First-principles data

1. Ta (110) [Im-3m] deposited on Si3Ge (112) [P-4m2] [diamond structure (110)]: r2SCAN+rVV10 (remark: this method failed a lab check: work of separation) work of separation 3.82 J/m²
2. ScAuSi [P63mc, hexagonal]: r2SCAN meta-GGA states at the Fermi level per eV per atom of its element (Sc 3d) 0.33, states at the Fermi level per eV per atom of its element (Au 5d) 0.029, states at the Fermi level per eV per atom of its element (Si 3p) 0.041
3. Pd7InAs2Te2 [I4/mmm, tetragonal]: r2SCAN meta-GGA formation energy -0.42 eV/atom
4. TbHo3S6 [P21/m, monoclinic], substitutional Cl on the S site, Wyckoff 2e, x = 0.81, y = 0.25, z = 0.25: HSE06 hybrid DFT (remark: 4f levels left out) transition level above valence band (+1/0) 1.86 eV, transition level below conduction band (+1/0) 0.04 eV
5. SrSe4 [C2/c, monoclinic]: HSE06 hybrid DFT (remark: doubtful: this method may have relaxed the cell to another structure than the given one; without LO-TO splitting) highest zone-center phonon 259 cm-1
6. Pd7Se4 [P21212, orthorhombic], at a temperature of 300 K: r2SCAN meta-GGA median free path (heat carriers) 15 nm, median speed (heat carriers) 1.7 km/s, median lifetime (heat carriers) 7.3 ps
7. olivine cobalt(III) phosphate: r2SCAN+U Curie Weiss temperature -201 K
8. MoAgSbS(10-16) surface [P63mc, hexagonal]: r2SCAN+rVV10 (remark: may be polar) surface energy 1.07 J/m2
9. NpNiSi3 [I4mm]: r2SCAN meta-GGA calculated band gap 0.00 eV
10. Rb3ClIBr [Imm2, orthorhombic]: HSE06 hybrid DFT (remark: doubtful: it includes the strain energy of another functional's geometry) energy of mixing from Rb3ClBr2 and Rb3ClI2 in the Immm structure 4.959 meV/atom
11. RbCrSe2O8 [P-3]: DFT (PBEsol) (remark: doubtful) electron effective mass 2.81 m_e
12. KGaSi [P-6m2, hexagonal]: r2SCAN meta-GGA nearest neighbours (Ga–Si) 2.39 Å, nearest neighbours (K–Ga) 3.63 Å
13. chalcopyrite lithium gallium selenide: r2SCAN+D4 static dielectric constant 8.0
14. VCoNi6 [Amm2, orthorhombic]: r2SCAN meta-GGA magnetisation 0.43 T, spin polarisation at Fermi level -72 %
15. orthorhombic SRO: HSE06 hybrid DFT hole mass 3.3 m_e, hole mass in the lightest direction 2.1 m_e, hole mass in the heaviest direction 15 m_e, hole density of states mass 5.5 m_e, effective density of valence states at 300 K 3.3e+20 per cm³
16. CsTlCo2Cl6 [C2/c, monoclinic]: r2SCAN+U+rVV10 mean spins with what they induce (Co) 3 μB
17. GdMoO4Cl [C2/m]: r2SCAN shifted to the HSE06 gap refractive index at 589 nm (along b) 1.92, refractive index at 589 nm (along c) 2.04, refractive index at 589 nm (perpendicular to the bc plane) 2.05
18. InGa2AsP2 [I-4m2, tetragonal]: DFT (PBEsol) (remark: without LO-TO splitting) highest zone-center phonon 347 cm-1
19. rock-salt ZnO [Fm-3m]: r2SCAN meta-GGA mean phonon frequency (Zn) 175 cm-1, mean phonon frequency (O) 364 cm-1
20. Ta2Pd4Pt [C2/m]: r2SCAN meta-GGA field gradient's asymmetry (Ta) 0.79, quadrupole coupling size (Ta) 162 MHz, highest NQR line (Ta) 32.3 MHz
21. ScGa3 [R-3m, rhombohedral]: r2SCAN meta-GGA colour CIELAB (L*) 86, colour CIELAB (a*) -1, colour CIELAB (b*) 1, colour CIELAB (C*) 1
22. WRu3NiSi5 [P4mm, tetragonal]: MACE-MPA-0 (machine-learned potential) (remark: without LO-TO splitting) highest zone-center phonon 372 cm-1
23. AgCrZrS4 [P2]: HSE06 hybrid DFT calculated band gap 1.73 eV
24. 2H-MoSe2 [P63/mmc], Mo on Se's site: r2SCAN+rVV10 with HSE06 band edges transition level above valence band (+1/0) 0.30 eV, transition level below conduction band (+1/0) 1.09 eV